Crystal & Symmetry & Theory & Result \\
\hline
Ca₂ZnSbAs & P2₁/m & r2SCAN+rVV10 and r2SCAN & electron Frohlich coupling 0.857; electron polaron binding 22 meV; electron polaron mass 0.81 m_e; hole Frohlich coupling 0.546; hole polaron binding 14 meV; hole polaron mass 0.23 m_e \\
Sr2ZnP2 & Ibam & r2SCAN+rVV10 and r2SCAN & electron Frohlich coupling 1.14; electron polaron binding 39 meV; electron polaron mass 0.77 m_e; hole Frohlich coupling 1.16; hole polaron binding 40 meV; hole polaron mass 0.76 m_e \\
sanmartinite (zinc tungstate) & - & r2SCAN meta-GGA & electron Frohlich coupling 2.65; electron polaron binding 184 meV; electron polaron mass 2.5 m_e; mean longitudinal polar phonon 67 meV \\
Hf2Pt2AlSb & I-42d & r2SCAN meta-GGA & electron Frohlich coupling 0.307; electron polaron binding 7.4 meV; electron polaron mass 0.78 m_e; mean longitudinal polar phonon 24 meV \\
wollastonite (CaSiO3) & P-1 & r2SCAN meta-GGA & electron Frohlich coupling 2.35; electron polaron binding 166 meV; electron polaron mass 0.79 m_e; hole Frohlich coupling 10.0; mean longitudinal polar phonon 69 meV \\
barium indate & Pmm2 & r2SCAN meta-GGA & electron Frohlich coupling 1.49; electron polaron binding 75 meV; electron polaron mass 0.36 m_e; mean longitudinal polar phonon 49 meV \\
YCuW₂O₈ & P2/c & r2SCAN meta-GGA & electron Frohlich coupling 4.31; electron polaron binding 190 meV; hole Frohlich coupling 3.86; hole polaron binding 167 meV; hole polaron mass 6.9 m_e; mean longitudinal polar phonon 41 meV \\
pseudobrookite Ga₂TiO₅ & - & r2SCAN meta-GGA & electron Frohlich coupling 3.34; electron polaron binding 249 meV; electron polaron mass 3.6 m_e; hole Frohlich coupling 3.24; hole polaron binding 241 meV; mean longitudinal polar phonon 71 meV \\
Sr₂ZnO₃ & C2/c & r2SCAN meta-GGA & electron Frohlich coupling 2.03; electron polaron binding 111 meV; electron polaron mass 0.56 m_e; hole Frohlich coupling 5.51; mean longitudinal polar phonon 53 meV \\
In₂TeSe₂ & I4₁md & r2SCAN+rVV10 and r2SCAN & electron Frohlich coupling 0.650; electron polaron binding 13 meV; electron polaron mass 0.21 m_e; hole Frohlich coupling 1.53; hole polaron binding 30 meV; hole polaron mass 1.9 m_e \\